TM gives Ca2AlNbO6 (Fm-3m) a ΔH_f of -3.09 eV atom⁻¹.
r2SCAN predicts that LaRhIn (P-62m, hexagonal) has a density of states at the Fermi level of 0.77 per eV per atom.
r²SCAN+U gives Cu3GeF8 (C222, orthorhombic) a copper 3d occupation number per atom of 9.7, a copper 3d band centre (filled states only, Fermi level at zero) of -2.28 eV, a germanium 4s occupation number per atom of 0.5, a germanium 4s band centre (filled states only, Fermi level at zero) of -10.94 eV, a germanium 4p occupation number per atom of 0.7 and a germanium 4p band centre (filled states only, Fermi level at zero) of -8.31 eV.
r2SCAN gives Ca2Cu4GeSi3 (P-4m2, tetragonal) a silicon 3p occupation number per atom of 3.5 and a silicon 3p band centre (filled states only, Fermi level at zero) of -3.04 eV.
r²SCAN with HSE06 band edges predicts that an oxygen vacancy in tetragonal YNbO4 (remark: further charges may be stable) has a double donor level (+1/+2) above E_v of 3.24 eV, a double donor level (+1/+2) below E_c of 2.22 eV, a donor level (0/+1) above E_v of 4.01 eV and a donor ionization energy (0/+1) of 1.44 eV.
r2SCAN gives Gd3Ni6Ga2 (Im-3m, cubic) a mean atoms-in-molecules (AIM) charge on Gd of 1.24 e, a mean atoms-in-molecules (AIM) charge on Ni of -0.53 e and a mean atoms-in-molecules (AIM) charge on Ga of -0.28 e.
HSE06 predicts that HfZr2 (P6/mmm, hexagonal) has an average DOS within approximately ±0.4 eV of the Fermi level of 0.612 states/eV per atom.
HSE06 predicts that InCrVCl6 (P312, trigonal) has a calculated smallest direct gap of 1.75 eV.
r²SCAN+rVV10 shifted to the HSE06 gap gives RbKTe2 (P-62m, hexagonal) an ordinary index n_o at 589 nm (E ⊥ c) of 1.91 and a n (E ∥ c, λ = 589 nm) of 2.85.
r2SCAN predicts that YCu3S3 (R-3) has an Y-projected mean phonon frequency of 146 1/cm, a Cu-projected mean phonon frequency of 104 1/cm and a S-projected mean phonon frequency of 257 1/cm.
r²SCAN+U predicts that MnSe2O5 (Pbcn, orthorhombic) has a manganese 3d occupation number per atom of 5.1, a normalized first moment of the occupied Mn 3d projected density of states about the VBM of -2.31 eV, a selenium 4p occupation number per atom of 2.0, a normalized first moment of the occupied Se 4p projected density of states about the VBM of -5.85 eV, an oxygen 2p occupation number per atom of 4.8 and a normalized first moment of the occupied O 2p projected density of states about the VBM of -3.88 eV.
r²SCAN+rVV10 predicts that AlGeS (R-3m) (at 600 K) has an intragranular κ_lat along the a axis (grain size 100 nm) of 9.4 W/m·K, a phonon thermal conductivity in the b direction inside one 100 nm grain of 9.4 W/m·K and a single-grain lattice thermal conductivity κ_l (c axis, 100 nm grain) of 0.76 W/m·K.
r2SCAN predicts that KY2F7 (Cmmm, orthorhombic) has a ΔH_f of -4.18 eV atom⁻¹.
HSE06 gives Mg2Sn2PAs3 (Pm) (remark: doubtful: it includes the strain energy of another functional's geometry) an E − E(C2 ordering) of 39.54 meV per atom.
PBEsol predicts that Mg3Cu2In (P4/mmm, tetragonal) has a lowest optical-branch frequency at the BZ center (negative for an imaginary mode) of 63.10 1/cm.
Boltzmann equation in the hybrid HSE06, with N's mass set to 1 gives wurtsalt ZnZrN2 (temperature: 300, mass of: N, mass: 1.0) a direction-averaged lattice thermal conductivity κ_lat at 300 K from the HSE06 phonon BTE with one element's atomic mass altered of 12.43 W/m·K, a phonon thermal conductivity κ_ph in the best heat-conducting direction at 300 K from HSE06 Boltzmann transport, with the mass of one atomic species altered of 12.99 W/m·K, a lowest directional κ_L at 300 K from the HSE06 phonon Boltzmann transport equation with one element's mass modified of 11.30 W/m·K, a κ_ph along the most conductive direction divided by κ_ph along the least conductive at 300 K (Peierls–Boltzmann equation, HSE06, one element's mass artificially changed) of 1.15, a mean lattice thermal conductivity κ_l at 300 K from HSE06 Boltzmann transport, with all elements monoisotopic and one assigned a different mass of 13.11 W/m·K and a mean relative phonon linewidth at 300 K (BTE, HSE06, one element's mass changed) of 1.23 %.